DFT results

According to DFT-HSE06, SrCdS2O8 [P-3m1] has a unit cell volume of 175.6 Å³ and a number of atoms in the cell of 12.
At the DFT-PBEsol level, PbSe2 [I4/mcm, no. 140] shows a unit cell volume (Z = 4) of 314.1 Å³.